Cr3Ge (P63/mmc) by optB86b-vdW → conventional cell volume (Z = 2) 97.01 Å³